Ta2Nb3N5 (space group C2/m)
functional: PBEsol
unit-cell volume: 210.8 Å³
number of formula units Z: 2
volume per atom: 10.54 Å³